Formula, Space group, Case, Functional, E_vac − EF [eV], observed
altaite (PbTe), -, "(1 1 0)-oriented surface, 6.8 Å slab", PBEsol, 4.5, "PbTe (cubic, Fm-3m): work function 5 eV (298 K)"
Ru1 Sc5, "C2/m, No. 12", (1 0 0)-oriented surface, r²SCAN+rVV10, 3.2, -